Simulation summary

Task: estimate the DFT (r2SCAN) result for CaHfSb2 in Cm.
Answer: calculated band gap 0.00 eV

Q: What does MS2 give for Be4Zn2Se5Te in P3m1 (+1% biaxial strain in the (0001) plane)?
A: The calculated band gap is 2.35 eV.